Simulation summary

Formula  Symmetry  System  Theory  Remark  Mean lengths of the given structures bonds (Cd–Se) [Å]  Mean lengths of the given structures bonds (Rh–Se) [Å]
Cd0.625Rh0.375Se  P6_3mc, No. 186  random substitutional alloy  r2SCAN+rVV10  The cell didn't keep the structure that is given, since its atoms moved up to 0.9 Å from their sites, so its values are those of a distorted form  2.65  2.42